Calculated properties

Y2AgSn3 in Fmmm | DFT (r2SCAN) | atomic volume: 24.9 Å^3/atom
C3 Mg2 in C2/m | PET-MAD-S 1.6 (machine-learned potential) | atomic volume: 10.9 Å^3/atom
CrMnSb2 in P-3m1 | DFT (r2SCAN) | atomic volume: 21.7 Å^3/atom
AgBiSiSe4 in I-4 | DFT (r2SCAN) | atomic volume: 27.9 Å^3/atom